Crystal  Symmetry  Method  Remark  Result
Li2SrV2O7  I4/mmm, no. 139  r2SCAN meta-GGA  -  magnetic moment 0.00 μB per formula unit
Mg2NiO3  C2/m  r²SCAN+U  -  magnetic moment 0.00 μB/formula unit
α-NaAlO2  -  DFT (PBEsol)  -  net magnetic moment 0.00 μB per formula unit
V4GaTe8  F-43m, no. 216  LDA (VWN)  -  net moment per formula unit 6.17 μB
Mn2Fe3Pt3Ni4  Pm, no. 6  DFT (PBEsol)  another spin order may be lower  net magnetic moment per formula unit 17.17 μB
Cs2RhTlH6  Fm-3m, no. 225  r2SCAN meta-GGA  -  magnetic moment 0.00 μB/formula unit
FeCoPd2  I4/mmm  DFT (PBEsol)  -  net moment 5.51 μB per formula unit
CrGa  Fd-3m, no. 227  WC  -  magnetic moment 0.00 μB/formula unit
BaFe2HfO6  P4/mmm, no. 123  HSE06 hybrid DFT  another spin order may be lower  magnetic moment per formula unit 10.00 μB
PtCd3Zn  Cmme, no. 67  r2SCAN meta-GGA  -  magnetic moment 0.00 μB per formula unit
ThPb4Bi  Cmcm  r²SCAN+rVV10  -  net magnetic moment 0.00 μB per formula unit
Cr2Nb11O8  I4/mmm  r2SCAN meta-GGA  -  magnetic moment 0.00 μB/formula unit
KClO4  Cmcm  DFT (PBE)  -  net magnetic moment 0.00 μB/formula unit
CuTe2  Imm2, no. 44  DFT (PBEsol)  -  net moment 0.00 μB per formula unit
CdGaSbS  Pca21, no. 29  r²SCANh  -  total spin moment per formula unit 0.00 μB
BaSrHf2O6  P42/mcm, no. 132  r²SCAN+rVV10  -  net magnetic moment 0.00 μB per formula unit
lacunar spinel AlV4S8  F-43m, no. 216  vdW-DF2  -  magnetic moment per formula unit 5.00 μB
BaRh2Ge4S6  Pbca  r²SCAN+rVV10  -  net magnetic moment 0.00 μB/formula unit
Ba2PoMnO6  Fm-3m, no. 225  HSE12  not the ground state  magnetic moment per formula unit 3.0 μB
CaLaCo4As4  P4/mmm, no. 123  HSE12  -  magnetic moment 7.68 μB/formula unit
Ca2Ni3O8  C2/m, no. 12  r²SCAN+U  -  magnetic moment 0.00 μB per formula unit
CsKS2  P63/mmc, no. 194  r²SCAN+rVV10  -  net magnetic moment per formula unit 0.00 μB
CrTa17N9  P1, no. 1  r2SCAN meta-GGA  -  magnetic moment 0.00 μB per formula unit
VNi5Be2  P4/mmm  r2SCAN meta-GGA  -  magnetic moment per formula unit 1.01 μB
Sr5Mn14B6C4  Fmmm, no. 69  DFT (PBE)  another spin order may be lower  total magnetic moment 24.82 μB/formula unit
Zr2FeIr5B2  P4/mbm  DFT (PBE)  another spin order may be lower  net magnetic moment 3.61 μB per formula unit
Cs2PdF6  Fm-3m, no. 225  DFT (PBE)  -  magnetic moment per formula unit 0.00 μB
Ni2MnFe  Pmmm  r2SCAN meta-GGA  another spin order may be lower  net magnetic moment 7.49 μB per formula unit
Li2CoCrO4  R-3m, no. 166  PBE+U  -  total magnetic moment per formula unit 0.00 μB
Fe3CoSn8  P422  DFT (PBEsol)  not the ground state; doubtful: the cell isn't fully relaxed  net moment 3.48 μB/formula unit
CsInI3  Pm-3m  r²SCAN+rVV10  -  net moment 0.00 μB/formula unit
Ba4AgAsSe2  P4/mmm, no. 123  r²SCAN+rVV10  -  magnetic moment 0.00 μB per formula unit